DFT results

r2SCAN+U gives monoclinic W2AlNaO8 (C2/c) a magnetic moment of 0.00 μB/formula unit. r2SCAN predicts that monoclinic RhAgF6 (P2_1/c) has a net magnetic moment of 2.0 μB/formula unit. r2SCAN predicts that hexagonal BeScSi (P6_3/mmc) has a net moment per formula unit of 0.00 μB. r2SCAN predicts that tetragonal HfRaN2 (P4/nmm) has a magnetic moment of 0.00 μB/formula unit. r2SCAN+U predicts that monoclinic VCuO2 (C2/m) (remark: the magnetic order is undecided) has a magnetic moment per formula unit of 0.00 μB. r2SCAN-L gives tetragonal NiPd4 (I4/mmm) a magnetic moment of 2.14 μB per formula unit. PBEsol+U+SOC predicts that rhombohedral CuGdO2 (R-3m) (remark: other calculations of this phase find no net moment) has a net moment of 6.96 μB/formula unit. r2SCAN+rVV10 gives Rb2PrSbSe4 (P21/m) (remark: 4f moments left out) a magnetic moment per formula unit of 0.00 μB. LDA gives tetragonal InNi2U2 (P4/mbm) (remark: other calculations of this phase find no net moment) a net moment of 1.98 μB per formula unit. r2SCAN+U gives rhombohedral NdCr3B4O12 (remark: 4f moments left out) a magnetic moment of 9.0 μB/formula unit. HSE06 predicts that tetragonal AuZnCuSiTe4 (I-4) has a net magnetic moment of 0.00 μB/formula unit. r2SCAN gives EuLaZnIn (Imm2) (remark: another spin order may be lower) a total magnetic moment of 7.26 μB/formula unit.